r2SCAN predicts that YSc2N3 (P-3m1) (remark: without LO-TO splitting) has an ω_max(Γ) of 635 cm^-1.
PBE0 predicts that Mo on In's site next to Si on In's site in bixbyite In2O3 (Ia-3) has an E(4+/3+) - E_VBM of 1.74 eV and an E(3+/2+) - E_VBM of 2.64 eV.
OFR2 predicts that Al3AsSb2 (P-4m2) has a harmonic mean of the directional hole effective masses of 0.215 m₀.
r2SCAN+rVV10 predicts that amorphous Hf32.4Lu7.1O30.2N30.2 (remark: a learned potential made the glass) has a minimum thermal conductivity κ_min at 300 K from the Cahill model of 0.88 W/mK, a Cahill minimum lattice thermal conductivity κ_min at high temperature of 0.97 W/mK, a P-wave velocity V_P of 4.78 km/s and a transverse sound velocity of 2.48 km/s.
r2SCAN gives Cu2O(SeO3) (P21/c) a vib. free energy (50 K) of 65 meV/atom, a vib. free energy (100 K) of 63 meV/atom, a vib. free energy (200 K) of 52 meV/atom, a vib. free energy (298 K) of 34 meV/atom, a vib. free energy (600 K) of -57 meV/atom and a vib. free energy (1000 K) of -233 meV/atom.
r2SCAN predicts that SrZrN2 (P4/nmm) has an elastic constant C11 of 151 GPa, an elastic constant C12 of 126 GPa, an elastic constant C13 of 80.8 GPa, an elastic constant C33 of 170 GPa, an elastic constant C44 of 50.9 GPa and an elastic constant C66 of 100 GPa.
r2SCAN predicts that LaYInGa (P4mm) has a Fermi-level density of states of 0.59 per eV per atom.
r2SCAN+U+rVV10 predicts that CsMo2Br7 (I41/amd) has a calculated band-gap energy of 2.04 eV.
HSE06 gives Ca2PtAuN (P4/mmm) a calculated band-gap energy of 0.00 eV.
r2SCAN gives Mg3Pd12In (P4/mmm) an average imaginary part of the interband relative permittivity (800–2500 nm) of 37.
r2SCAN predicts that ordered Zr0.75Ti0.25Rh (P4/mmm) has an optical dielectric constant (real part, 633 nm) of -1.6 and a dielectric loss factor ε″ at 633 nm wavelength of 17.
r2SCAN predicts that BaCaZnO3 (Cmcm) has an energy separation ΔE to the next valence band of 0.00 eV.
HSE06 + spin-orbit coupling gives holes in chalcopyrite GaAs0.5P0.5 (I-42d) a S at carrier concentration 1e+18 cm⁻³ and T = 300 K of 455 μV/K, a S at carrier concentration 1e+19 cm⁻³ and T = 300 K of 264 μV/K, a S at carrier concentration 1e+20 cm⁻³ and T = 300 K of 115 μV/K and a S at carrier concentration 1e+21 cm⁻³ and T = 300 K of 40 μV/K.
r2SCAN predicts that Ba3Ca2Au4 (C2/m) has a Fermi-level density of states of 0.81 per eV per atom.
HSE06 gives Zn substituting for Cu in ZrCuGeAs (P4/nmm) (1 in 8) (remark: doubtful) a substitution energy of 0.57 eV.
LDA gives Na3LiSn2O6 (P1) an average volume per atom of 13.6 A^3/atom.
r2SCAN+U+rVV10 gives CoSeO4·5H2O (P-1) an electron effective mass m* of 0.77 m₀.
r2SCAN with HSE06 band edges gives the Al_Y defect in YAl7N8 (Cm) (in the growth that favours it most) (remark: Its formation energy is below zero at every Fermi level, so either the crystal takes up this defect in bulk, or a competing phase that would limit it isn't listed) a formation energy E_f of the defect with charge 0 for a Fermi level at the top of the valence band of -2.54 eV.
r2SCAN gives Y3ZrO6 (R-3) an elastic constant C11 of 234 GPa, an elastic constant C12 of 87.3 GPa, an elastic constant C13 of 127 GPa, an elastic constant C33 of 231 GPa, an elastic constant C44 of 62.7 GPa and an elastic constant C14 of -1.4 GPa.
r2SCAN+rVV10 gives Sn6P2Se3S (C2/m) a density of states at the Fermi level with spin-orbit coupling of 0.37 per eV per atom.
r2SCAN + spin-orbit coupling gives SrAsO3 (Cm) an energy separation of the spin-split valence bands of 1 meV and a SOC-induced conduction-band spin splitting of 33 meV.
r2SCAN + spin-orbit coupling predicts that BaSn2O3 (C2/c) has a Seebeck coefficient S of the undoped material in its most conductive direction at 900 K of 496 μV/K and a Seebeck coeff. (intrinsic, 2nd most conductive direction, 900 K) of -626 μV/K.
r2SCAN gives WRhP2 (P6_3/mmc) an electric field gradient V_zz at W of -8.89 ×10²¹ V/m², an EFG asymmetry parameter η at the W site of 0.00, an electric field gradient V_zz at Rh of -0.92 ×10²¹ V/m², an EFG asymmetry parameter η at the Rh site of 0.00, an electric field gradient V_zz at P of 1.26 ×10²¹ V/m² and an EFG asymmetry parameter η at the P site of 0.00.
r2SCAN predicts that CuMgP4O12 (C2/c) (at 600 K) has a cutoff frequency for 50% of the phonon heat transport in 100 nm grains of 63 cm^-1 and a cutoff frequency for 90% of the phonon heat transport in 100 nm grains of 493 cm^-1.
r2SCAN gives VMnPtGa (F-43m) an optical dielectric constant (real part, 633 nm) of 15 and a dielectric loss factor ε″ at 633 nm wavelength of 20.
r2SCAN predicts that Ca3Au8Al3 (C2/m) has an elastic constant C44 of 38.9 GPa, an elastic constant C55 of 23.5 GPa, an elastic constant C66 of 26.5 GPa, an elastic constant C15 of -15.0 GPa, an elastic constant C25 of 2.8 GPa and an elastic constant C35 of -9.7 GPa.
r2SCAN+rVV10 gives NaLaCdCl6 (P-31c) an electron density-of-states effective mass of 3.5 m₀, a 300 K effective density of conduction-band states N_C of 1.6e+20 cm^-3, an energy separation to the next conduction band of 0.00 eV, a m_h* of 6.3 m₀, a hole DOS mass m_dh of 11 m₀ and an effective density of states at the valence band edge at 300 K of 9.4e+20 cm^-3.
HSE06 + spin-orbit coupling gives Ca3SiO (Pnma) a thermoelectric power of the undoped crystal at 600 K of 43 μV/K and a thermoelectric power of the undoped crystal at 900 K of 57 μV/K.
r2SCAN gives FeTi3S6 (P-31c) a 3d-projected electron count per Fe site in the occupied bands of 6.3, an occupied Fe 3d band center relative to the Fermi level of -3.77 eV, a 3d-projected electron count per Ti site in the occupied bands of 2.7, an occupied Ti 3d band center relative to the Fermi level of -3.41 eV, a 3p-projected electron count per S site in the occupied bands of 4.7 and an occupied S 3p band center relative to the Fermi level of -4.00 eV.
r2SCAN+U shifted to the HSE06 gap gives Cs2NaNiF6 (C2/m) a refractive index extrapolated to infinite wavelength of 1.56, a high-frequency dielectric constant of 2.43, a n at 589 nm of 1.58, a long-wavelength Δn of 0.031, a 589 nm birefringence of 0.034 and a ν_d of 38.
HSE06 predicts that LaPbSbO6 (P312) has a calculated smallest valence-to-conduction band gap at the same k-point of 3.807 eV.
r2SCAN+U gives MgNiO2 (R-3m) (temperature: 300, grain: 20) a four-phonon contribution to the total scattering rate of heat-carrying phonons at 300 K (BTE, r2SCAN+U) of 5.9 % and a thermal-conductivity-weighted median phonon mean free path Λ_50 at 300 K (Boltzmann transport, r2SCAN with Hubbard U) of 47.0 nm.